| formula | symmetry | method | result |
|---|---|---|---|
| Al8P7As | F-43m | r2SCAN | lowest optical phonon at the zone centre (negative if imaginary) 97.71 cm⁻¹; mean lattice thermal conductivity at 300 K 60.53 W/(m K); mean lattice thermal conductivity at 300 K with a single isotope of each element 60.53 W/(m K) |
| ThK2Br4Cl2 | C2/m | r2SCAN+rVV10 | quadrupole coupling size (Th) 975 MHz; highest NQR line (Th) 276 MHz; field gradient Vzz (Br) -3.40 ×10²¹ V/m²; field gradient's asymmetry (Br) 0.78; quadrupole coupling size (Br) 25.3 MHz; highest NQR line (Br) 13.9 MHz |
| TiInCu2NaSe4 | P-42m | HSE06 | calculated smallest direct gap 2.127 eV |
| Ga7InN8 | Cm | r2SCAN | electron Frohlich coupling 0.404; electron polaron binding 36 meV; electron polaron mass 0.18 m_e; hole Frohlich coupling 1.18; hole polaron binding 105 meV; hole polaron mass 2.0 m_e |